{"compound": "TlBiCl6", "space_group": "C2", "system": "(001) surface", "method": "band alignment in G0W0 (on r2SCAN's bands)", "surface IP (G0W0) [eV]": 8.88, "electron affinity χ of the lowest-energy surface from G_0W_0 [eV]": 5.25}